DFT results

Compound & Symmetry & Case & Theory & Remark & Result \\
\hline
CaSO4(100)/Nd2O2Te(101) interface & - & - & r²SCAN+rVV10 & - & separation work 0.502 J/m2; shortest nearest-neighbor distance across the interface 2.21 angstrom; interface dipole potential step ΔV 0.897 eV \\
Ta-Pb-O glass (cation ratio Ta:Pb = 90:10) & - & - & r²SCAN with HSE06's shift & a learned potential made the glass & calculated E_Tauc 4.495 eV; refractive index at 633 nm 2.096 \\
Tl2S & P31m & - & r²SCAN+rVV10 & - & closest Tl–S contact distance 2.84 angstrom \\
rhombohedral Rb3ZnSbSe & No. 160 & - & DFT (r2SCAN) & - & bulk modulus B 11 GPa \\
cubic CaRh4As12 & No. 204 & - & DFT (r2SCAN) & - & Ca 3d partial density of states at the Fermi level per eV per Ca atom 0.22; Rh 4d partial density of states at the Fermi level per eV per Rh atom 0.55; As 4s partial density of states at the Fermi level per eV per As atom 0.097; As 4p partial density of states at the Fermi level per eV per As atom 0.25 \\
orthorhombic C4H11NO2Te & No. 31 & 6 GPa & rVV10 & - & calculated lowest direct band-gap energy E_dir 1.834 eV \\
Sr8MnHf7N16 & C2/m & (001) surface & DFT (r2SCAN) & - & specific surface energy 1.66 J/m2 \\
orthorhombic Pd14AuSb & No. 38 & - & DFT (r2SCAN) & - & total magnetic moment per atom 0.16 Bohr magnetons per atom \\